{"formula": "L10 MnGa", "sg": "P4/mmm", "xc": "r2SCAN", "specific heat at 300 K [J/(g K)]": 0.392, "electrons part of heat capacity [J/(mol K)]": 0.6}